{"compound": "Th2PaPuSe4", "space_group": "P2/m", "method": "r2SCAN+rVV10", "total magnetic moment per atom [Bohr magnetons per atom]": 0.0}
{"compound": "hexagonal BaH₂", "system": "p-type conduction", "method": "r2SCAN + SOC", "(PF/τ)_max (300 K) [×10¹⁰ W/(m K² s)]": 5.5, "(PF/τ)_max (600 K) [×10¹⁰ W/(m K² s)]": 13, "(PF/τ)_max (900 K) [×10¹⁰ W/(m K² s)]": 22}